Calculated properties

crystal  space group  case  method  remark  result
Ag$_2$S$_6$ScTi$_2$  P$\bar{3}$1m, trigonal  -  r2SCAN meta-GGA  -  density 4.26 g/cm³
Fe$_2$O$_9$Se$_3$  P6$_3$/m, hexagonal  at 300 K  r2SCAN+U  -  lattice thermal conductivity (a) 1.7 W/(m K); lattice thermal conductivity (b) 1.7 W/(m K); lattice thermal conductivity (c) 6.1 W/(m K)
Ag$_3$F$_7$Pt  Cm, monoclinic  -  r2SCAN meta-GGA  signs depend on the cell's orientation  second-harmonic coefficient (d13) -10.6 pm/V; second-harmonic coefficient (d11) -6.55 pm/V; second-harmonic coefficient (d33) 4.82 pm/V; second-harmonic coefficient (d31) 4.49 pm/V; second-harmonic coefficient (d32) -0.94 pm/V; second-harmonic coefficient (d12) -0.13 pm/V
BGd$_2$Si  Amm2, orthorhombic  -  r2SCAN meta-GGA  -  largest atomic moment 7.27 μB; magnetisation 0.00 T; size of the spin polarisation at Fermi level 0.00 %; lead of parallel spins over the best other order -13 meV per magnetic atom
LiSTl  P4/nmm, tetragonal  nickel-for-lithium substitution (NiLi)  HSE06 hybrid DFT  -  transition level above valence band (+1/0) 1.22 eV; transition level below conduction band (+1/0) 0.29 eV
Br$_6$IrZn  P$\bar{3}$, trigonal  -  r2SCAN meta-GGA  doubtful: the cells may differ in a second way, such as a distortion that only some of them made, so their differences needn't come from the stated change  energy relative to the R-3 order -18.53 meV/atom
Se$_4$Sn$_2$Te$_2$V  C2/m, monoclinic  on the lattice of VPt2Se4Te2  r2SCAN+rVV10  -  lowest optical phonon at the zone centre (negative if imaginary) 28.49 cm⁻¹
GaAlP2  P-4m2  P on Al's site  r2SCAN with HSE06 band edges  -  emission width at 300 K (hole capture at charge +1) 0.31 eV